First-principles data

Calculations on orthorhombic YbO(OH) (Pnma, #62) with DFT-r2SCAN yield a site moments (Yb) of 0.94 μB. Calculations on trigonal Rb3Li2ZnF9 (P-3m1, #164) with DFT-r2SCAN yield a site moments (Zn) of 0.37 μB. With DFT-r2SCAN, we obtain for cubic MnPdZnGa (F-43m, #216) a site moments (Mn) of 3.89 μB, a site moments (Pd) of 0.12 μB and a site moments (Ga) of -0.06 μB. With r²SCAN+rVV10, we obtain for tetragonal RbPu2Br5 (I4/mcm, #140) a site moments (Pu) of 5.49 μB. Calculations on monoclinic Ce4RhBr5 (C2/m, #12) with r²SCAN+U yield a site moments (Rh) of 0.13 μB. Calculations on Pu2Os3Si (R-3m) with DFT-r2SCAN yield a site moments (Pu) of 4.61 μB and a site moments (Os) of -0.65 μB. Calculations on orthorhombic Ni2RhS4 (Imma, #74) with DFT-r2SCAN yield a site moments (Rh) of 0.05 μB. With r²SCAN+U, we obtain for Rb2CuF4 (Cmce) a site moments (Cu) of 0.79 μB. Calculations on Rb2CrCl4 (I4/mmm) with r²SCAN+U+rVV10 yield a site moments (Cr) of 3.51 μB. When Rb2CrCl4 (I4/mmm) is measured, the ordered moment is 3.8 μB (K2NiF4 type, for Cr, 4.3 K, neutron scattering). With DFT-r2SCAN, we obtain for trigonal ScZrN (P3m1, #156) a site moments (Sc) of 0.11 μB and a site moments (Zr) of -0.03 μB. With DFT-r2SCAN, we obtain for tetragonal ZrMn3Ni12 (P4/mmm, #123) a site moments (Zr) of -0.10 μB. With DFT-r2SCAN, we obtain for monoclinic LiPuO2 (P21/c, #14) a site moments (Pu) of 4.31 μB. With r²SCAN+rVV10, we obtain for monoclinic Na2Bi2PaSe6 (C2/m, #12) a site moments (Pa) of 0.98 μB. With DFT-r2SCAN, we obtain for orthorhombic Rh2NiSb (Pmmn, #59) a site moments (Rh) of 0.17 μB and a site moments (Ni) of 0.66 μB. Calculations on Co3Pt2 (Fdd2) with DFT-r2SCAN yield a site moments (Pt) of 0.41 μB. Calculations on tetragonal Fe2CoPt4Cu (P4mm, #99) with DFT-r2SCAN yield a site moments (Co) of 2.22 μB. Calculations on FeAu4 (I4/mmm) with DFT-r2SCAN yield a site moments (Fe) of 3.28 μB. Calculations on cubic V2MoMn (Fm-3m, #225) with DFT-r2SCAN yield a site moments (V) of -1.23 μB, a site moments (Mo) of 0.60 μB and a site moments (Mn) of 2.62 μB. Calculations on orthorhombic RhPt2 (Cmcm, #63) with DFT-r2SCAN yield a site moments (Rh) of 0.95 μB. Calculations on Ba6IrSb2 (P21/c) with r²SCAN+rVV10 yield a site moments (Ir) of -0.04 μB. Calculations on monoclinic Sr4InP (C2/c, #15) with DFT-r2SCAN yield a site moments (In) of 0.09 μB. With DFT-r2SCAN, we obtain for rhombohedral Sc3TiAl8 (R3m, #160) a site moments (Ti) of 0.37 μB. With DFT-r2SCAN, we obtain for rhombohedral Rb3In3RhO8 (R-3m, #166) a site moments (Rh) of 0.57 μB. Calculations on Ag3IrF7 (Cm) with DFT-r2SCAN yield a site moments (Ir) of 0.47 μB. Calculations on VPt6Sb (P4/mmm) with DFT-r2SCAN yield a site moments (V) of 1.76 μB and a site moments (Sb) of 0.04 μB. With DFT-r2SCAN, we obtain for orthorhombic TaMnGe (Pnma, #62) a site moments (Ta) of -0.22 μB, a site moments (Mn) of 2.50 μB and a site moments (Ge) of -0.04 μB. With r²SCAN+U, we obtain for VO2(M1) (P21/c, #14) a site moments (V) of 0.82 μB. With DFT-r2SCAN, we obtain for rhombohedral Pu2Rh3Ga (R-3m, #166) a site moments (Pu) of 4.80 μB and a site moments (Rh) of -0.17 μB. With DFT-r2SCAN, we obtain for monoclinic Zr3CoIr (C2/m, #12) a site moments (Co) of 0.51 μB. Calculations on rhombohedral ZrMnZn17 (R3m, #160) with DFT-r2SCAN yield a site moments (Zr) of 0.09 μB and a site moments (Mn) of 4.20 μB. With r²SCAN+rVV10, we obtain for Cs2PuBr4F2 (C2/m) a site moments (Pu) of 3.48 μB. With r²SCAN+rVV10, we obtain for rhombohedral Tl4Ce3PuSe8 (R-3m, #166) a site moments (Ce) of 1.01 μB and a site moments (Pu) of 4.80 μB.